First-principles data

cubic CaF<sub>3</sub>Li [#221]; DFT-LDA; average volume per atom 9.7 Å³/atom
cubic PtV<sub>7</sub> [#200]; r2SCAN meta-GGA; average volume per atom 13.5 Å³/atom